First-principles data

We ran r2SCAN on a self-localized hole in ordered Hf<sub>0.5</sub>Ti<sub>0.5</sub>O<sub>2</sub> (I4<sub>1</sub>/a, No. 88) and found that its energy level above the valence band maximum is 1.54 eV and its activation energy for hopping is 0.14 eV.